r²SCAN+rVV10 predicts that RbCu₂I₃ (No. 63) has a volumetric mass density of 4.96 g cm⁻³, an E_hull (compound itself excluded from the hull) of 6 meV/atom and an atomization energy per atom of 2.93 eV per atom. DFT (PBEsol) gives CsScCl₃ (No. 194) a volumetric mass density of 3.42 g cm⁻³ and a total density of states (TDOS) at E_F of 0.46 per eV per atom. DFT (r2SCAN) gives ThCr2Si2-type SmCo₂Si₂ a volumetric mass density of 7.23 g cm⁻³, an E_hull (compound itself excluded from the hull) of -85 meV/atom and a total density of states (TDOS) at E_F of 0.47 per eV per atom. DFT (PBE) predicts that BaCaTiO₄ (No. 11) has a volumetric mass density of 3.96 g cm⁻³, an E_hull (compound itself excluded from the hull) of 46 meV/atom and an atomization energy per atom of 6.09 eV per atom. DFT (r2SCAN) predicts that TlAsTe₂ (No. 166) has a volumetric mass density of 7.15 g cm⁻³, an E_hull (compound itself excluded from the hull) of 28 meV/atom and an atomization energy per atom of 2.50 eV per atom. r²SCAN+rVV10 gives NbO₂Cl (No. 62) a volumetric mass density of 3.65 g cm⁻³, an E_hull (compound itself excluded from the hull) of 16 meV/atom and an atomization energy per atom of 5.96 eV per atom. DFT (r2SCAN) gives KTl₂ (No. 191) a volumetric mass density of 7.26 g cm⁻³, an atomization energy per atom of 1.82 eV per atom and a total density of states (TDOS) at E_F of 0.38 per eV per atom. DFT (PBEsol) gives Si3GeO8 (Immm) a volumetric mass density of 4.780 g cm⁻³, an average nearest-neighbor distance ⟨d_NN⟩ of 1.781 Å, a lattice parameter a of 5.472 Å, a b of 5.991 Å, a unit cell dimension c of 6.038 Å and a mean bond length at the Ge site for 6-fold coordination of 1.867 Å. r²SCAN+D4 predicts that TeCl (No. 166) has a volumetric mass density of 4.61 g cm⁻³ and an E_hull (compound itself excluded from the hull) of 126 meV/atom. r²SCAN+rVV10 gives TaO₂F (No. 152) a volumetric mass density of 6.50 g cm⁻³, an E_hull (compound itself excluded from the hull) of -16 meV/atom and an atomization energy per atom of 7.02 eV per atom. r²SCAN+rVV10 predicts that TiW2NiB3 (Cmcm) has a volumetric mass density of 11.84 g cm⁻³, an E_hull (compound itself excluded from the hull) of 21 meV/atom, an atomization energy per atom of 7.15 eV per atom and a total density of states (TDOS) at E_F of 0.42 per eV per atom. r²SCAN+rVV10 predicts that Rb₂PtBr₅ (No. 123) has a volumetric mass density of 4.61 g cm⁻³, an E_hull (compound itself excluded from the hull) of 43 meV/atom and an atomization energy per atom of 3.11 eV per atom. Measurements on NaClO4 (Cmcm) find a density of 2.52 g/cm³ (298 K) and a cohesive energy of 2.818 eV per atom. DFT (r2SCAN) predicts that NaClO₄ (No. 88) (nonmagnetic calculation) has a volumetric mass density of 2.74 g cm⁻³ and an atomization energy per atom of 2.91 eV per atom. In experiments on As4S4 (realgar, P21/c), the density is 3.56 g/cm³ (specific gravity). r²SCAN+D4 gives As₄S₄ (No. 15) a volumetric mass density of 3.50 g cm⁻³ and an E_hull (compound itself excluded from the hull) of -7 meV/atom. DFT (r2SCAN) gives Heusler Pd₂MnSb (No. 225) a volumetric mass density of 9.69 g cm⁻³, an E_hull (compound itself excluded from the hull) of 40 meV/atom, an atomization energy per atom of 3.94 eV per atom and a total density of states (TDOS) at E_F of 0.32 per eV per atom. DFT (r2SCAN) predicts that TlScCr2O8 (P-3m1) has a volumetric mass density of 3.99 g cm⁻³, an E_hull (compound itself excluded from the hull) of -62 meV/atom and an atomization energy per atom of 5.17 eV per atom.